Calculated properties

Compound, Space group, Method, Volume of the unit cell [Å³], Number of atoms in the cell
cubic calcium scandium niobium oxide Ca2ScNbO6, Fm-3m, SCAN+rVV10, 509.8, 40